Computed values

formula & symmetry & case & theory & remark & energy of substitution [eV] \\
\hline
IGZO & R3m & lithium-for-zinc substitution, site fraction 1/4 & DFT (LDA) & doubtful: it includes the strain energy of another functional's geometry & 1.12 \\
Sn3SeTe2 & P-3m1 & arsenic-for-selenium substitution, biaxially strained by -0.75% in the (0001) plane ({111} in cubic notation), substituted fraction 1/4 & DFT-PBE & - & 0.76 \\
B2 TiRu & Pm-3m & W substituting for Ti, 1 in 16 & PET-MAD-S 1.6 (machine-learned potential) & - & 1.86 \\
SiGe & Cm & bismuth-for-germanium substitution (site 3 of 6), site fraction 1/18 & DFT-r2SCAN & doubtful & 1.35 \\